DFT results

Al2 Ga1 P1 Sb2 (No. 119) by DFT-r2SCAN -> unit cell volume 311.9 Å³, number of atoms in the cell 12, volume per atom 25.99 Å³
Hg3Zn5S5Se3 (P3m1) by Stillinger-Weber (force field) -> unit cell volume 363.8 Å³, number of formula units Z 1, volume per atom 22.74 Å³
In4 N1 Sb3 (No. 38) by PET-OMAD-S (machine-learned potential) -> unit cell volume (16 atoms) 460.0 Å³
lithium strontium thallium germanide (LiSr$_{2}$TlGe$_{2}$) (No. 26) by DFT-PBE -> unit cell volume (12 atoms) 317.6 Å³
NaBiTiSnO6 (R3) by MACE-MPA-0 (machine-learned potential) -> unit cell volume (hexagonal axes) 381.0 Å³, number of atoms in the cell 30
AgGaAl (R-3m) by PET-OMat-S (machine-learned potential) -> unit cell volume (hexagonal axes, Z = 6) 350.6 Å³
thallium cadmium telluride (Tl$_{2}$CdTe$_{2}$) (No. 36) by r²SCAN+rVV10 -> unit cell volume 704.4 Å³, number of atoms in the cell 20
calcium cobalt carbide (CaCo$_{3}$C) (No. 221) by DFT-r2SCAN -> unit cell volume 60.15 Å³, number of atoms in the cell 5
mercury tin lead arsenide (Hg$_{2}$SnPbAs$_{4}$) (No. 121) by DFT (LDA) -> unit cell volume (Z = 2) 447.2 Å³
iron(II) sulfide (FeS) (No. 194) by DFT-PBEsol -> unit cell volume 47.37 Å³, number of formula units Z 2, volume per atom 11.84 Å³
CuCoPd2As2 (P-4m2) by DFT-HSE06 -> unit cell volume (6 atoms) 88.86 Å³, volume per atom 14.81 Å³
Cu2CdSnS2Te2 (Fmm2) by DFT-PBEsol -> unit cell volume 793.3 Å³, number of atoms in the cell 32